Simulation summary

Nb2BaO4 [P63/mmc] by r²SCAN -> ΔE_f -2.78 eV atom⁻¹
Ni2HfSi2 [I4/mmm] by HSE06 -> ΔE_f -0.81 eV atom⁻¹
LiKGeCl4 [P21/m] by r²SCAN+rVV10 -> ΔE_f -1.65 eV atom⁻¹
ZnLiBa4 [P4/mmm] by r²SCAN -> ΔE_f -0.05 eV atom⁻¹
Rh3RuZr2Hf2 [Amm2], superlattice, 1/1 stacking by HSE06 (remark: doubtful: it includes the strain energy of another functional's geometry) -> ΔE_f -1.01 eV atom⁻¹
1T-NbSe2 [P-3m1] by SCAN (remark: doubtful: it includes the strain energy of another functional's geometry) -> ΔE_f -0.90 eV atom⁻¹
Zr2Hf2KN5 [R-3m] by r²SCAN+rVV10 -> ΔE_f -1.80 eV atom⁻¹
Na2W2O7 [Cmc21] by r²SCAN -> ΔE_f -2.33 eV atom⁻¹ [lab value: Na2W2O7 (Cmce): formation enthalpy -574.8 kcal/mol (298 K)]
GaHfAs [P4/nmm] by LDA -> ΔE_f -0.65 eV atom⁻¹
cubic perovskite NbBaO3 [Pm-3m] by HSE06 (remark: doubtful: it includes the strain energy of another functional's geometry) -> ΔE_f -2.90 eV atom⁻¹
GaRh2U2 [P4/mbm] by rMS-RPBEl (remark: doubtful: it includes the strain energy of another functional's geometry) -> ΔE_f -0.34 eV atom⁻¹
Sn3Ge3Se2Te4 [Cm] by GGA-PBEsol -> ΔE_f -0.23 eV atom⁻¹